First-principles data

crystal; space group; case; functional; result
BaZnTiSe4; P4/nbm; holes; r2SCAN + SOC; "Seebeck coefficient at 300 K and a carrier concentration of 1e+18 cm⁻³ 552 μV/K; Seebeck coefficient at 300 K and a carrier concentration of 1e+19 cm⁻³ 355 μV/K; Seebeck coefficient at 300 K and a carrier concentration of 1e+20 cm⁻³ 170 μV/K; Seebeck coefficient at 300 K and a carrier concentration of 1e+21 cm⁻³ 50 μV/K"
Ba3SrO4; #65; hole transport; r2SCAN + SOC; "Seebeck coefficient at 300 K and a carrier concentration of 1e+18 cm⁻³ 580 μV/K; Seebeck coefficient at 300 K and a carrier concentration of 1e+19 cm⁻³ 385 μV/K; Seebeck coefficient at 300 K and a carrier concentration of 1e+20 cm⁻³ 206 μV/K; Seebeck coefficient at 300 K and a carrier concentration of 1e+21 cm⁻³ 85 μV/K"
Ca5Al2Sb6; #55; hole transport; HSE06 + SOC; "Seebeck coefficient at 300 K and a carrier concentration of 1e+18 cm⁻³ 517 μV/K; Seebeck coefficient at 300 K and a carrier concentration of 1e+19 cm⁻³ 321 μV/K; Seebeck coefficient at 300 K and a carrier concentration of 1e+20 cm⁻³ 140 μV/K"
YBiS3; #11; hole transport; r2SCAN + SOC; "Seebeck coefficient at 300 K and a carrier concentration of 1e+18 cm⁻³ 484 μV/K; Seebeck coefficient at 300 K and a carrier concentration of 1e+19 cm⁻³ 287 μV/K; Seebeck coefficient at 300 K and a carrier concentration of 1e+20 cm⁻³ 110 μV/K; Seebeck coefficient at 300 K and a carrier concentration of 1e+21 cm⁻³ 31 μV/K"